First-principles data

With r²SCAN+U, we obtain for ZrMn5Si8O24 in P4/nbm, tetragonal (remark: the magnetic order is undecided) a total magnetic moment of 23.00 μB per formula unit.
Calculations on Sr4CuO5 in R-3m with DFT (r2SCAN) (remark: the magnetic order is undecided) yield a total spin moment per formula unit of 0.00 μB.
Calculations on VNbTl2Br6 in P21/m, monoclinic with r²SCAN+U+rVV10 yield a net moment of 0.00 μB/formula unit.
With HSE06+D3, we obtain for Ga2CuKGe2 in R-3m, rhombohedral a total magnetization per formula unit of 0.00 Bohr magnetons.
With DFT (r2SCAN), we obtain for Nb2O2(S2O5)(SO3)2 in Pc a total spin moment per formula unit of 0.00 μB.
Calculations on RuCr3As4 in P2/m, monoclinic with revPBE (remark: another spin order may be lower) yield a total spin moment of 7.74 μB per formula unit.
Calculations on CuCo3Ti4 in Pmmm, orthorhombic with DFT (PBEsol) yield a net moment of 0.78 μB/formula unit.
With r²SCAN+rVV10, we obtain for Mg4Se3S in R-3m, rhombohedral a magnetic moment of 0.00 μB/formula unit.
Calculations on BiZnK in P63/mmc, hexagonal with hybrid DFT (HSE06) yield a magnetic moment per formula unit of 0.00 μB.
Calculations on CoMgSb in P4/nmm, tetragonal with DFT (r2SCAN) yield a total spin moment of 0.00 μB/formula unit.
Calculations on Fe3Si in Fm-3m with DFT (r2SCAN) yield a total magnetization per formula unit of 6.55 Bohr magnetons.
Calculations on Pr2SiO4CN2 in P-1, triclinic with DFT (r2SCAN) (remark: 4f moments left out) yield a net magnetic moment of 0.00 μB/formula unit.
With DFT (PBEsol), we obtain for NiPdPtFe in Pmmm, orthorhombic a total magnetic moment per formula unit of 4.75 μB.
With DFT-LDA, we obtain for RhPtCoFe in Pmmm, orthorhombic (remark: another spin order may be lower) a net moment of 4.44 μB/formula unit.
With r²SCAN+U, we obtain for Co2MgO3 in C2/m, monoclinic a magnetic moment of 0.00 μB per formula unit.
Calculations on Ni3Co3Fe2 in P-4m2, tetragonal with r²SCAN+rVV10 (remark: another spin order may be lower) yield a magnetic moment of 13.00 μB/formula unit.